Calculated properties

[SevenNet-0 (machine-learned potential)] orthorhombic GaAl4P4As (#44): volume of the unit cell (20 atoms) = 426.3 Å³
[PBEsol+D3] trigonal RbGeAs (#156): volume of the conventional unit cell = 83.20 Å³, number of formula units Z = 1
[CHGNet 0.3.0 (machine-learned potential)] AlGe2Sb (I-42d) (remark: doubtful: it relaxed to a cell whose proportions differ from the given one's by over 8%): unit-cell volume (Z = 4) = 423.5 Å³
[PBE+D3(BJ)] cubic KLi3I4 (#221): conventional cell volume = 249.2 Å³, number of formula units Z = 1
[r²SCAN+U] orthoferrite SmFeO3 (#62): cell volume (Z = 4) = 233.8 Å³
[r²SCAN+rVV10] orthorhombic Pd2Hg (#71): cell volume = 97.80 Å³, number of formula units Z = 2, volume per atom = 16.30 Å³
[AM05] rhombohedral MgBi2TiO6 (#146): unit cell volume (hexagonal axes) = 378.0 Å³, number of atoms in the cell = 30
[DFT-r2SCAN] tetragonal Hf5Cd3 (#123): unit cell volume (8 atoms) = 170.5 Å³, volume per atom = 21.32 Å³
[OFR2] VMoCu2Al2 (P4mm): unit cell volume (6 atoms) = 81.13 Å³
[DFT-PBEsol] monoclinic Sn5S2Se3 (#12): volume of the conventional unit cell = 505.1 Å³, number of atoms in the cell = 20, volume per atom = 25.25 Å³
[DFT-HSE06] orthorhombic AuBiOTe (#67): unit-cell volume = 346.7 Å³, number of atoms in the cell = 16, volume per atom = 21.67 Å³
[DFT (LDA)] monoclinic FeNiS4 (#10): unit cell volume (Z = 1) = 80.72 Å³
[PET-MAD-S 1.6 (machine-learned potential)] CsCl-type SiRu (#221): volume of the conventional unit cell (Z = 1) = 24.75 Å³
[mBEEF] trigonal Ti6O (#162): unit cell volume = 106.1 Å³, number of formula units Z = 1, volume per atom = 15.16 Å³
[DFT-r2SCAN] orthorhombic Rb2Hg3Se2S2 (#60): unit cell volume (36 atoms) = 1081 Å³
[DFT-r2SCAN] monoclinic GeSnO4 (#9): unit cell volume = 449.2 Å³, number of formula units Z = 4